First-principles data

- NaSbSe2 (R-3m, no. 166): hybrid DFT (HSE06) unit cell volume (hexagonal axes) 309.9 Å³, number of formula units Z 3
- Hg2Zn3Se4Te (Imm2, no. 44): Stillinger-Weber (force field) conventional cell volume (20 atoms) 516.8 Å³
- Rh3Cu (P4/mmm, no. 123): MS0 unit-cell volume 52.11 Å³, number of atoms in the cell 4
- SnZnSe2 (P63mc, no. 186): r2SCAN+rVV10 cell volume V (Z = 2) 210.9 Å³
- SnBrF (Pnma, no. 62): r2SCAN+rVV10 unit cell volume (12 atoms) 322.1 Å³
- tetragonal WO3 (P4/nmm, no. 129): DFT-PBE volume of the unit cell 112.9 Å³, number of formula units Z 2
- Mg2ScNbO6 (P4/mmm, no. 123): DFT-PBEsol volume of the unit cell (10 atoms) 124.3 Å³, volume per atom 12.43 Å³
- NaAgAl2Te4 (I-4, no. 82): r2SCAN+rVV10 cell volume V 509.6 Å³, number of atoms in the cell 16
- KBaBi2O6 (I-42m, no. 121): DFT (r2SCAN) conventional cell volume 311.4 Å³, number of formula units Z 2, volume per atom 15.57 Å³
- NaMn2AcF8 (I-4): r2SCAN+U unit cell volume (Z = 2) 346.3 Å³
- CuAgZnSiTe4 (I-4, no. 82): hybrid DFT (HSE06) unit cell volume 455.8 Å³, number of formula units Z 2
- CsSi4(SeH)3Se7 (R3, no. 146): r2SCAN+rVV10 unit cell volume (hexagonal axes) 1631 Å³, number of atoms in the cell 54, volume per atom 30.21 Å³
- ZnCrO4 (I41/amd, no. 141): DFT (r2SCAN) cell volume (Z = 4) 267.8 Å³
- In4PAs3 (Amm2): DFT (LDA) unit-cell volume 431.0 Å³, number of formula units Z 2
- Hf4InN (P2/m): DFT (r2SCAN) volume of the conventional unit cell 224.9 Å³, number of formula units Z 2, volume per atom 18.74 Å³
- Ga4GeSb2Se (I-42m): DFT-PBEsol unit cell volume 417.6 Å³, number of formula units Z 2
- AgInMnTe2 (I-4m2, no. 119): SevenNet-l3i5 (machine-learned potential) unit cell volume (Z = 2) 292.6 Å³
- HgBr (P63mc, no. 186): DFT (LDA) volume of the unit cell (4 atoms) 115.4 Å³
- Cs2Tl3Sb (C2/c): DFT (r2SCAN) conventional cell volume 1054 Å³, number of atoms in the cell 24
- LiBaTlSb2 (I-4m2, no. 119): DFT (r2SCAN) cell volume V 311.3 Å³, number of atoms in the cell 10
- AgRhF6 (R-3): r2SCAN+rVV10 volume of the unit cell (hexagonal axes, Z = 3) 306.7 Å³, volume per atom 12.78 Å³
- NbCo5PtAl (Amm2, no. 38): PET-OMat-S (machine-learned potential) cell volume V (Z = 2) 200.0 Å³, volume per atom 12.50 Å³
- Zn3HgS4 (P3m1, no. 156): PET-OMat-S (machine-learned potential) cell volume V 174.1 Å³, number of atoms in the cell 8
- Ni4PtZn3 (Pmma): DFT (r2SCAN) volume of the unit cell (16 atoms) 192.0 Å³